First-principles data

Q: What does EAM (force field) give for Ag2Mg (P6_3/mmc, #194)?
A: The conventional cell volume is 233.8 Å³ and the number of formula units Z is 4.

Q: What does PBE give for AlGaSb2 (R3m, #160)?
A: The cell volume (hexagonal axes) is 364.9 Å³, the number of atoms in the cell is 12 and the volume per atom is 30.41 Å³.

Q: What does PET-OMat-S (machine-learned potential) give for PSeV2 (P-6m2, #187)?
A: The unit cell volume (4 atoms) is 58.18 Å³.

Task: estimate the r2SCAN+rVV10 result for As3BBa3 (P6_3/m, #176).
Answer: unit cell volume 467.3 Å³, number of formula units Z 2 and volume per atom 33.38 Å³

Q: What does r2SCAN+rVV10 give for BiO2Tl (P2/c, #13)?
A: The volume of the unit cell (8 atoms) is 159.5 Å³ and the volume per atom is 19.94 Å³.

Task: estimate the PBE result for MoN2Ta (P-6, #174).
Answer: volume of the unit cell (12 atoms) 135.7 Å³

Task: estimate the TM result for hcp Fe (P63/mmc).
Answer: unit cell volume 19.79 Å³, number of atoms in the cell 2 and volume per atom 9.893 Å³

Q: What does r2SCAN give for K2MgU3O11 (R-3c)?
A: The cell volume (hexagonal axes) is 1467 Å³ and the number of atoms in the cell is 102.

Task: estimate the rev-vdW-DF2 result for Cl2Sb2WZr (P-6m2, #187).
Answer: unit cell volume 136.4 Å³ and number of atoms in the cell 6

Task: estimate the rev-vdW-DF2 result for CdS4Sn3 (P4mm, #99).
Answer: unit cell volume 198.5 Å³ and number of atoms in the cell 8

Q: What does PET-MAD-S 1.6 (machine-learned potential) give for HfV4C3 (P63/mmc)?
A: The unit cell volume (16 atoms) is 179.5 Å³.

Task: estimate the LDA result for Al3Ga2N5 (I4/mmm, #139).
Answer: conventional cell volume 171.5 Å³ and number of formula units Z 2

Task: estimate the r2SCAN+SOC result for PbSn2ZnS4 (Cm).
Answer: cell volume V (16 atoms) 412.4 Å³

Task: estimate the HSE06 result for MgZn3S4 (I-42m).
Answer: volume of the unit cell 329.8 Å³ and number of formula units Z 2

Q: What does r2SCAN give for Nb3Ta5 (P4/mmm, #123)?
A: The unit cell volume is 144.1 Å³, the number of formula units Z is 1 and the volume per atom is 18.02 Å³.

Task: estimate the HSE06 result for Ge5Si3 (Amm2, #38).
Answer: unit cell volume 348.4 Å³ and number of formula units Z 2

Task: estimate the r2SCAN result for PSr2 (Fd-3m, #227).
Answer: conventional cell volume 2023 Å³ and number of atoms in the cell 48

Q: What does MS0 give for GeMg2O6Si (C2/m, #12)?
A: The unit cell volume is 172.2 Å³ and the number of formula units Z is 2.

Q: What does SG4 give for C4MoNbTa2 (Pmmm, #47)?
A: The unit cell volume is 85.98 Å³ and the number of formula units Z is 1.

Q: What does PBE give for Si3Ta4U (C2/m, #12)?
A: The volume of the conventional unit cell (32 atoms) is 541.4 Å³.

Q: What does PBE+D3(BJ) give for F2I2NaY (R3m, #160)?
A: The volume of the unit cell (hexagonal axes, 18 atoms) is 461.4 Å³.

Q: What does r2SCAN+SOC give for Bi2CaHg2Na2 (R-3m, #166)?
A: The unit-cell volume (hexagonal axes, 21 atoms) is 629.8 Å³.

Task: estimate the SevenNet-l3i5 (machine-learned potential) result for NiPt3Sb4Y4 (P-43m, #215).
Answer: unit cell volume 282.9 Å³ and number of formula units Z 1

Task: estimate the r2SCAN result for HfZn3 (P4/mmm, #123).
Answer: unit cell volume 63.20 Å³, number of atoms in the cell 4 and volume per atom 15.80 Å³

Task: estimate the r2SCAN result for OTeTh (P4/nmm, #129).
Answer: cell volume V 146.4 Å³ and number of formula units Z 2

Task: estimate the r2SCAN result for Ge5Lu2Y3 (Cmcm, #63).
Answer: cell volume 881.2 Å³ and number of atoms in the cell 40

Q: What does LDA give for AlB2-type B2Ta?
A: The unit cell volume is 26.60 Å³ and the number of formula units Z is 1.

Task: estimate the r2SCAN result for O13Sr2Ta2W2 (I4/mmm, #139).
Answer: volume of the unit cell 498.2 Å³, number of formula units Z 2 and volume per atom 13.11 Å³

Task: estimate the r2SCAN result for V3AlC2 (P63/mmc).
Answer: cell volume V 130.6 Å³ and number of atoms in the cell 12

Task: estimate the HSEsol result for Cl4HgLi2 (I-42m, #121).
Answer: unit cell volume 343.4 Å³ and number of atoms in the cell 14

Task: estimate the rSCAN result for AlPtZn (F-43m, #216).
Answer: unit cell volume (Z = 4) 205.2 Å³

Task: estimate the PBE result for NTi.
Answer: unit cell volume (8 atoms) 76.91 Å³